With LDA (VWN), we obtain for MnCr6Ga6 in Immm, #71 (remark: another spin order may be lower) a magnetic moment per formula unit of 3.94 μB.
With HSE06, we obtain for GaAl3O6 in Pna21, #33 a net magnetic moment of 0.00 μB per formula unit.
Calculations on Mg4Zn2As3N9 in Cmc21, #36 with HSEsol yield a net moment per formula unit of 0.00 μB.
Calculations on Li2NiH5 in Cmcm with r²SCAN yield a magnetic moment of 0.00 μB/formula unit.
With r²SCAN, we obtain for Yb2MoN4 in I4/mmm a magnetic moment per formula unit of 0.00 μB.
With r²SCAN, we obtain for Ce6Mg23Si in Fm-3m, #225 (remark: the magnetic order is undecided) a total spin moment of 7.76 μB per formula unit.
Calculations on AgNiF5 in C2/c with r²SCAN+U yield a total magnetic moment of 0.00 μB per formula unit.
With PBEsol+SOC, we obtain for Fe2Co in C2/m, #12 a magnetic moment per formula unit of 6.85 μB.
Calculations on Nb3MoIr6Co6 in Imm2, #44 with PBEsol (remark: another spin order may be lower) yield a total magnetic moment per formula unit of 0.81 μ_B.
Calculations on TiNbMn4 in F-43m, #216 with PBEsol+SOC (remark: another spin order may be lower) yield a magnetic moment per formula unit of 2.88 μB.
With r²SCAN, we obtain for Li5Ru4O12 in P2/m, #10 a magnetic moment per formula unit of 0.00 μB.
Calculations on CdCo2F6 in Immm, #71 with r²SCAN+rVV10 yield a total magnetic moment per formula unit of 0.00 μ_B.